DFT results

Crystal, Symmetry, Method, Result
AlNb2Mo3, Cmmm, DFT (r2SCAN), cell volume V (Z = 2) 194.8 Å³
Y2CoSi3, P6/mmm, DFT (r2SCAN), cell volume V (Z = 2) 220.6 Å³
NiHf2, Fm-3m, DFT-PBE, cell volume V (12 atoms) 236.4 Å³
ordered In0.25Ga0.5Al0.25P, I-4, PET-OMAD-S (machine-learned potential), cell volume V 342.5 Å³; number of atoms in the cell 16